DFT results

r2SCAN+rVV10 gives ZrHf2S6 (C2/m) an elastic tensor component C11 of 45.6 GPa, an elastic tensor component C12 of 18.9 GPa, an elastic tensor component C13 of 43.9 GPa, an elastic tensor component C22 of 145 GPa, an elastic tensor component C23 of 19.0 GPa and an elastic tensor component C33 of 62.8 GPa.
HSE06 hybrid DFT predicts that W4Cu2O13 (C2/m) has a total magnetic moment per atom of 0.00 Bohr magnetons per atom.
r2SCAN + spin-orbit coupling gives negative charge carriers (e⁻) in SnY2Se4 (C2/m) (remark: The undoped crystal's own electrons and holes change the coefficient by 10 μV/K or more up to 10¹⁸ per cm³ at 900 K, and the second set's often at heavier doping and lower temperature too. Those values hang on the gap, and on giving electrons and holes the same relaxation time. r2SCAN usually makes a gap too narrow. HSE06 gives these bands a gap of 1.20 eV) a Seebeck coefficient at 600 K and a carrier concentration of 1e+18 cm⁻³ of -632 uV/K, a Seebeck coefficient at 600 K and a carrier concentration of 1e+19 cm⁻³ of -434 uV/K, a Seebeck coefficient at 600 K and a carrier concentration of 1e+20 cm⁻³ of -240 uV/K and a Seebeck coefficient at 600 K and a carrier concentration of 1e+21 cm⁻³ of -74 uV/K.
r2SCAN meta-GGA gives the (100) Mn2Sc2CSi2 surface (I4/mmm) (d_slab = 5.7 Å) (remark: doubtful) a calculated electronic band gap of 0.00 eV.
r2SCAN meta-GGA predicts that Zn6Ni6Ca (Immm) has a product of resistivity and electron mean free path along the least favourable axis of 20.6 ×10⁻¹⁶ Ω m².
r2SCAN meta-GGA predicts that the (110) BeCd2O3 surface (Cmc21) (O termination above CdBeO) has an outward relaxation of surface O atoms relative to the slab center of -0.14 Å.
r2SCAN meta-GGA predicts that Ga3PdNi4La2 (P-4m2) has a formation energy from the elements of -0.52 eV per atom.
r2SCAN+rVV10 predicts that Y2CuS (Cmcm) has a shear modulus of elasticity of 40 GPa and an elastic modulus of 105 GPa.
r2SCAN+U+rVV10 predicts that VO(SO4)·6H2O (P-1) has a total magnetic moment per atom of 0.04 Bohr magnetons per atom.
r2SCAN+rVV10 gives Np2InTl3S6 (C2/m) a mean Tl Bader volume of 30.0 Å³, a mean In Bader volume of 15.8 Å³, a mean Np Bader volume of 21.0 Å³ and a mean S Bader volume of 27.8 Å³.
r2SCAN meta-GGA predicts that Hf4GeSi (I422) has a calculated electronic band gap of 0.00 eV.
HSE06 hybrid DFT gives GaLiGe2N4 (I-42m) a calculated electronic band gap of 3.50 eV.